DFT-r2SCAN run on Lu3TaO7 [Pnma] finished: electron density of states mass = 9.1 m_e, effective density of conduction states at 300 K = 6.9e+20 per cm³, distance to the next conduction band = 0.00 eV, hole mass = 2.3 m_e, hole density of states mass = 4.0 m_e, effective density of valence states at 300 K = 2e+20 per cm³